Calculated properties

Formula; Space group; Functional; Result
Nb4CoIr3; I4/mmm; GGA-PBEsol; unit cell volume (Z = 2) 242.5 Å³
LaCoPtSi2; P4/nmm; HSE03; unit cell volume (Z = 2) 171.8 Å³
C6H20Cl2N2O10; C2/c; PET-OMat-S+D3(BJ) (machine-learned potential); "unit cell volume 1365 Å³; number of formula units Z 4; volume per atom 8.531 Å³"
YIn2N3; Immm; GGA-PBE; "unit cell volume (Z = 2) 165.9 Å³; volume per atom 13.83 Å³"
Mo3W5; Cmmm; HISS; unit cell volume (16 atoms) 249.4 Å³
HfRuTaO7; P2_1/c; r²SCAN+rVV10; "unit cell volume 466.4 Å³; number of atoms in the cell 40"
tantalum tetratelluride (TaTe4); P4/mcc; PET-MAD-S 1.6 (machine-learned potential); "unit cell volume (10 atoms) 302.9 Å³; volume per atom 30.29 Å³"
sodium thioarsenate (Na3AsS4); P-42_1c; GGA-PBE; "unit cell volume 363.2 Å³; number of formula units Z 2"
LaZnSbO; P4/nmm; PET-OMat-S+D3(BJ) (machine-learned potential); "unit cell volume 164.6 Å³; number of formula units Z 2"
Sc6InGaN8; C2; PET-OMAD-S (machine-learned potential); "unit cell volume 356.2 Å³; number of formula units Z 2"
SrNiRuGe2; I-4m2; MACE-MPA-0 (machine-learned potential); unit cell volume (10 atoms) 190.2 Å³
ZrNb2SiC4; R3m; r²SCAN; "unit cell volume (hexagonal axes) 264.3 Å³; number of atoms in the cell 24"
hcp cobalt; P6_3/mmc; PET-OMat-S (machine-learned potential); "unit cell volume (2 atoms) 21.58 Å³; volume per atom 10.79 Å³"
LiBr3·2H2O; P1; r²SCAN+rVV10; unit cell volume (10 atoms) 166.2 Å³
RuCu7H6; Fm-3m; r²SCAN; "unit cell volume (Z = 4) 445.2 Å³; volume per atom 7.950 Å³"
HfFe3Al2; Cmmm; GGA-PBEsol; unit cell volume (Z = 2) 152.5 Å³
K2Y2S3O; Pm; MACE-MPA-0 (machine-learned potential); "unit cell volume 194.6 Å³; number of formula units Z 1"
Hf2Ni4ZnGa; P312; r²SCAN; unit cell volume (Z = 3) 336.4 Å³
InAl2P3; I-4m2; PET-OMAD-S (machine-learned potential); "unit cell volume 263.7 Å³; number of formula units Z 2; volume per atom 21.98 Å³"
KSbO2; C2/c; AM05; "unit cell volume 306.2 Å³; number of formula units Z 4"
ScTaO2Te2; P3m1; PBE+D3(BJ); "unit cell volume 114.1 Å³; number of formula units Z 1"
Na2SiSe3; P-1; r²SCAN; "unit cell volume (12 atoms) 365.0 Å³; volume per atom 30.42 Å³"
ordered Si0.5Ge0.375Sn0.125; Pm; r²SCAN; "unit cell volume 182.1 Å³; number of atoms in the cell 8"
K2Zr(PO4)2; P-3m1; r²SCAN+rVV10; "unit cell volume 217.2 Å³; number of formula units Z 1"
Ca7YIr2; Fd-3m; GGA-PBE; unit cell volume (80 atoms) 2733 Å³
Au4Ni; I4/mmm; MACE-MPA-0 (machine-learned potential); unit cell volume (Z = 2) 166.4 Å³
Al2NbC3; Immm; PET-OMAD-S (machine-learned potential); "unit cell volume 121.7 Å³; number of atoms in the cell 12"
CsNbB2O6; Pmn21; revTPSS; "unit cell volume 301.4 Å³; number of atoms in the cell 20"
SrMnSnBr6; P-31c; r²SCAN+U+rVV10; "unit cell volume 580.3 Å³; number of atoms in the cell 18"
Ni5Cu2Zn5; C2/m; r²SCAN; "unit cell volume (24 atoms) 278.4 Å³; volume per atom 11.60 Å³"
HfNbNi6; P-6m2; r²SCAN; "unit cell volume 98.40 Å³; number of atoms in the cell 8"
Ca2TiMoO6; Fm-3m; optB88-vdW; unit cell volume (40 atoms) 478.3 Å³